Simulation summary

hybrid DFT (HSE06) run on CaAg2(CO3)2 in R-3, (01-18)-oriented surface, O termination above AgO, from the bulk band edges finished: surface ionization potential = 6.70 eV
r2SCAN+rVV10 run on aluminum antimonide (AlSb) in Pm-3n, (111)-oriented surface finished: surface ionization potential = 5.25 eV [experiment: AlSb (phase not stated): surface ionisation energy = 5.22 eV (photothreshold)]
DFT-PBEsol run on TlCdSbBr6 in P312, (11-20)-oriented surface, film 10.7 angstroms in thickness finished: surface ionization potential = 6.48 eV
hybrid DFT (HSE06) run on Ba-Mn-Bi compound BaMn2Bi2 in I4/mmm, (103)-oriented surface, Mn termination above Bi, from the bulk band edges finished: surface ionization potential = 3.89 eV
r2SCAN+rVV10 run on cesium copper sulfide CsCu3S2 in P-3m1, (0001)-oriented surface, a half-occupied layer of Cs termination above S, from the bulk band edges finished: surface ionization potential = 2.75 eV
hybrid DFT (HSE06) run on Bi6SiTe10 in R-3m, (0001)-oriented surface, Te termination above Bi, Te, Bi, Te, Te, Bi, Te and Si, from the bulk band edges finished: surface ionization potential = 5.20 eV
DFT-PBEsol run on PdSeO3, P substituting for O (3-fold site) in a sheet, 1 in 18 (remark: doubtful) finished: ionization potential = 4.90 eV
hybrid DFT (HSE06) run on magnesium cadmium telluride MgCd2Te3 in Cc, (33-1)-oriented surface, MgCd2Te3 termination above MgCd2Te3, from the bulk band edges finished: surface ionization potential = 5.98 eV
DFT (r2SCAN) run on LuCu2O4 in C2/c, (111) surface, ending in Cu over O, from the bulk band edges finished: surface ionization potential = 4.98 eV
hybrid DFT (HSE06) run on Sr2Bi2O5 in Pnma, (100) surface, ending in O over Bi, from the bulk band edges finished: surface ionization potential = 5.58 eV
r2SCAN+U run on scandium molybdenum oxide ScMoO4 in Pbcn, (010)-oriented surface, 2 O termination above Mo, from the bulk band edges finished: surface ionization potential = 5.34 eV
DFT (r2SCAN) run on HP-bismuth oxide, (10-10)-oriented surface, O termination above O and BiO, from the bulk band edges finished: surface ionization potential = 5.17 eV
r2SCAN+D4 run on arsenic (As) in P-3m1, free-standing 2D crystal, number of layers: 4 finished: surface ionization potential = 4.72 eV
DFT (LDA) run on indium gallium telluride InGa2Te3 in C2/m, (20-1)-oriented surface finished: surface ionization potential = 5.10 eV
hybrid DFT (HSE06) run on cubic diamond (carbon), (100)-oriented surface, C termination above C, from the bulk band edges finished: surface ionization potential = 6.50 eV [experiment: surface ionisation energy = 5.33 eV (diamond, single crystal, (100) face, 2x1 reconstruction)]
DFT (r2SCAN) run on calcium magnesium oxide (CaMgO2) in R-3m, (10-14)-oriented surface finished: surface ionization potential = 4.59 eV
hybrid DFT (HSE06) run on ordered CdTe0.25Se0.5S0.25 in I-42m, (102)-oriented surface, Cd4TeSe2S termination above Cd4TeSe2S, from the bulk band edges finished: surface ionization potential = 6.14 eV
DFT (r2SCAN) run on ordered FrBr0.4I0.6 in C2/m, (110)-oriented surface, film 5.1 angstroms in thickness finished: surface ionization potential = 5.52 eV
DFT (r2SCAN) run on barium calcium molybdenum oxide Ba2CaMoO6 in Fm-3m, (111)-oriented surface, a half-occupied layer of Ca termination above Ba, from the bulk band edges finished: surface ionization potential = 3.32 eV
r2SCAN+rVV10 run on K3SbTe3Se in R3m, (11-20)-oriented surface finished: surface ionization potential = 3.87 eV
DFT (r2SCAN) run on Co2SiO4 in Pnma, (100) surface finished: surface ionization potential = 4.72 eV
hybrid DFT (HSE06) run on potassium zinc antimonide KZnSb in P63/mmc, (0001)-oriented surface, a half-occupied layer of K termination above ZnSb, from the bulk band edges (remark: The ionisation energy lies outside the usual range, so it may be wrong) finished: surface ionization potential = 1.63 eV
DFT (r2SCAN) run on melilite-type Na2LiBe2F7, (100)-oriented surface, LiF termination above F, from the bulk band edges finished: surface ionization potential = 9.05 eV
DFT (r2SCAN) run on potassium neodymium copper sulfide KNd2CuS4 in Cmcm, (100)-oriented surface, KNd2CuS4 termination above KNd2CuS4, from the bulk band edges (remark: 4f levels left out) finished: surface ionization potential = 4.41 eV
hybrid DFT (HSE06) run on ordered Mg0.5Zn0.5O in P3m1, (10-10)-oriented surface, ZnO termination above MgO, from the bulk band edges finished: surface ionization potential = 7.34 eV
r2SCAN+U run on Co3Sb4O6F6 in R3, (02-21)-oriented surface, a half-occupied layer of O2F2 termination above Sb, from the bulk band edges finished: surface ionization potential = 6.26 eV
r2SCAN+SOC run on thallium cadmium antimonide TlCdSb in Pnma, (010)-oriented surface, film 4.9 angstroms in thickness finished: surface ionization potential = 4.10 eV
DFT (r2SCAN) run on moganite (silica) in C2/c, (110)-oriented surface, Si termination above O, from the bulk band edges finished: surface ionization potential = 8.25 eV [experiment: SiO2 (amorphous): surface ionisation energy = 9.4 eV]
DFT (r2SCAN) run on ErPtSb in F-43m, (100) surface, ending in ErSb over Pt, from the bulk band edges (remark: 4f levels left out) finished: surface ionization potential = 3.48 eV
hybrid DFT (HSE06) run on clinopyroxene zinc metasilicate, (110)-oriented surface, O termination above Zn, from the bulk band edges finished: surface ionization potential = 9.23 eV
r2SCAN+rVV10 run on bismuth oxyselenide (Bi2O2Se) in I4/mmm, (101)-oriented surface finished: surface ionization potential = 4.67 eV [experiment: Bi2O2Se (I4/mmm): surface ionisation energy = 5.1 eV (n-type, valence band level)]
HSE12 run on Cs2NiPo2 in Immm, (010)-oriented surface, film 8.4 angstroms in thickness finished: surface ionization potential = 4.06 eV